Crystal  Symmetry  Theory  Result
SrAg11Zn  #12  DFT-r2SCAN  energy above the hull (EAH) 12 meV/atom; atomisation energy per atom 2.76 eV/atom; density of states at the Fermi level 0.29 per eV per atom; unenhanced Sommerfeld coefficient γ 9.0 mJ/(mol K²); mass per unit volume 9.01 g/cm^3
La2PdSn6  #38  DFT-r2SCAN  energy above the hull (EAH) 27 meV/atom; atomisation energy per atom 4.14 eV/atom; density of states at the Fermi level 0.28 per eV per atom; unenhanced Sommerfeld coefficient γ 5.94 mJ/(mol K²); mass per unit volume 7.35 g/cm^3; E_form (SOC) -0.641 eV/atom
MoAl5  R32  PBEsol+DMFT  linear specific heat coefficient γ 3.972 mJ/(mol K²)
Ru3B  #63  DFT-r2SCAN  energy above the hull (EAH) 58 meV/atom; atomisation energy per atom 6.39 eV/atom; density of states at the Fermi level 0.78 per eV per atom; unenhanced Sommerfeld coefficient γ 7.32 mJ/(mol K²); mass per unit volume 11.2 g/cm^3